## Ba$_{2}$Fe$_{2}$O$_{5}$ (C2/m, no. 12)
r2SCAN+U results
unit-cell volume: 551.5 Å³
number of atoms in the cell: 36

## LaTa$_{3}$O$_{6}$ (P6$_{3}$22, no. 182)
HSE06 results
unit-cell volume: 269.2 Å³
number of atoms in the cell: 20

## La$_{7}$Pt$_{5}$In$_{6}$Ge$_{3}$ (P$\bar{6}$, no. 174)
r²SCAN results
unit-cell volume (21 atoms): 516.8 Å³

## AgHg$_{2}$Br$_{6}$ (C2/c, no. 15)
r2SCAN+rVV10 results
unit-cell volume (36 atoms): 1086 Å³
volume per atom: 30.16 Å³

## Co$_{3}$AsP (Pnma, no. 62)
r2SCAN+rVV10 results
unit-cell volume (20 atoms): 257.2 Å³

## PdCo$_{2}$PtIn$_{2}$ (P3m1, no. 156)
LDA results
unit-cell volume: 87.23 Å³
number of formula units Z: 1
volume per atom: 14.54 Å³

## Pb$_{3}$STe$_{2}$ (P$\bar{3}$m1, no. 164)
HISS results
unit-cell volume: 188.5 Å³
number of atoms in the cell: 6
volume per atom: 31.42 Å³

## CaRh$_{2}$Zn$_{2}$B (P4/mmm, no. 123)
AM05 results
unit-cell volume (6 atoms): 92.80 Å³

## TiNbN$_{2}$ (P4/nmm, no. 129)
r²SCAN results
unit-cell volume: 81.20 Å³
number of atoms in the cell: 8

## KEuBeF6 (P21/m)
r²SCAN results
unit-cell volume: 245.0 Å³
number of formula units Z: 2

## GeS (P4/nmm, no. 129)
r2SCAN+rVV10 results
unit-cell volume: 82.69 Å³
number of formula units Z: 2

## Ta$_{4}$N$_{5}$ (I4/m, no. 87)
PET-OMat-S (machine-learned potential) results
unit-cell volume (Z = 2): 203.3 Å³

## antiperovskite La$_{3}$AlC
r²SCAN results
unit-cell volume: 141.9 Å³
number of atoms in the cell: 5
volume per atom: 28.38 Å³

## Al$_{6}$Sb$_{5}$As (P31m, no. 157)
PBEsol results
unit-cell volume (Z = 1): 337.7 Å³

## Mg$_{9}$W$_{12}$(OH)$_{2}$S$_{24}$Br$_{16}$ (C2, no. 5)
r²SCAN results
unit-cell volume: 2900 Å³
number of formula units Z: 2

## InF (Fm$\bar{3}$m, no. 225)
PBEsol results
unit-cell volume (Z = 4): 159.6 Å³